MgLa2GaN [P4/mmm] | r2SCAN | cell volume V (5 atoms) 113.5 Å³ | volume per atom 22.71 Å³
AgAuI2 [P3m1] | PBEsol | conventional cell volume (4 atoms) 131.5 Å³ | volume per atom 32.89 Å³